Simulation summary

1. triclinic C6H6B2O4F2 [P-1]: r2SCAN+rVV10 shifted to the HSE06 gap n(0) 1.74, ε∞ 3.04, n(589 nm) 1.79, double refraction at long wavelengths 0.391, birefringence Δn at 589 nm 0.445, νd 21
2. rhombohedral NdS2Tl [R-3m]: r2SCAN+rVV10 shifted to the HSE06 gap n(0) 2.57, ε∞ 6.58, n(589 nm) 2.75, double refraction at long wavelengths 0.029, birefringence Δn at 589 nm 0.038, direct absorption onset at α = 1 μm⁻¹ 3.06 eV
3. orthorhombic K3O4P [Pnma]: r2SCAN shifted to the HSE06 gap n(0) 1.54, ε∞ 2.36, n(589 nm) 1.55, double refraction at long wavelengths 0.006, birefringence Δn at 589 nm 0.006, νd 72 [measured: refractive index 1.5]
4. rhombohedral Cl3F3Mn2Na2 [R32]: r2SCAN+U shifted to the HSE06 gap n(0) 1.62, ε∞ 2.63, n(589 nm) 1.64, double refraction at long wavelengths 0.013, birefringence Δn at 589 nm 0.014, νd 45
5. monoclinic C2H12B2N2 [P2_1/c]: r2SCAN+rVV10 shifted to the HSE06 gap n(0) 1.62, ε∞ 2.63, n(589 nm) 1.64, double refraction at long wavelengths 0.028, birefringence Δn at 589 nm 0.030, νd 62
6. monoclinic F6LiNaW [C2/c]: r2SCAN+U shifted to the HSE06 gap n(0) 1.51, ε∞ 2.29, n(589 nm) 1.53, double refraction at long wavelengths 0.030, birefringence Δn at 589 nm 0.034, direct absorption onset at α = 1 μm⁻¹ 5.80 eV
7. monoclinic Br6NaOs [C2/c]: r2SCAN+rVV10 shifted to the HSE06 gap n(0) 2.63, ε∞ 6.93, n(589 nm) 2.50, double refraction at long wavelengths 0.262, birefringence Δn at 589 nm 0.091, direct absorption onset at α = 1 μm⁻¹ 1.52 eV
8. monoclinic AsBrS [P2_1/c]: r2SCAN+rVV10 shifted to the HSE06 gap n(0) 2.51, ε∞ 6.30, n(589 nm) 2.69, double refraction at long wavelengths 0.289, birefringence Δn at 589 nm 0.359, νd 11
9. LaZnCl5 [C2/c]: r2SCAN+rVV10 shifted to the HSE06 gap n(0) 1.70, ε∞ 2.88, n(589 nm) 1.72, double refraction at long wavelengths 0.018, birefringence Δn at 589 nm 0.019, νd 38
10. orthorhombic Cl5Cs2MgTl [Immm]: r2SCAN+rVV10 shifted to the HSE06 gap n(0) 1.72, ε∞ 2.97, n(589 nm) 1.75, double refraction at long wavelengths 0.017, birefringence Δn at 589 nm 0.020, νd 37
11. orthorhombic BaPb3S4 [Cmmm]: r2SCAN+rVV10 shifted to the HSE06 gap n(0) 3.13, ε∞ 9.80, n(589 nm) 3.75, double refraction at long wavelengths 0.020, birefringence Δn at 589 nm 0.084, direct absorption onset at α = 1 μm⁻¹ 1.59 eV
12. RbCaIBr2 [P4mm]: r2SCAN+rVV10 shifted to the HSE06 gap n(0) 1.74, ε∞ 3.03, n(589 nm) 1.78, double refraction at long wavelengths 0.019, birefringence Δn at 589 nm 0.023, νd 29
13. monoclinic SnCl4·3H2O [P2_1/c]: r2SCAN+rVV10 shifted to the HSE06 gap n(0) 1.69, ε∞ 2.86, n(589 nm) 1.72, double refraction at long wavelengths 0.043, birefringence Δn at 589 nm 0.044, νd 39
14. Sr2NpZrS6 [P21/c]: r2SCAN+rVV10 shifted to the HSE06 gap n(0) 2.50, ε∞ 6.27, n(589 nm) 2.71, double refraction at long wavelengths 0.043, birefringence Δn at 589 nm 0.067, direct absorption onset at α = 1 μm⁻¹ 2.63 eV
15. monoclinic BiFO3Te [P2_1/m]: r2SCAN shifted to the HSE06 gap with spin–orbit coupling n(0) 1.96, ε∞ 3.82, n(589 nm) 2.02, double refraction at long wavelengths 0.194, birefringence Δn at 589 nm 0.223, νd 21
16. tetragonal BaO6Sc2Sr2 [I4/mmm]: r2SCAN shifted to the HSE06 gap n(0) 1.90, ε∞ 3.63, n(589 nm) 1.94, double refraction at long wavelengths 0.059, birefringence Δn at 589 nm 0.064, νd 35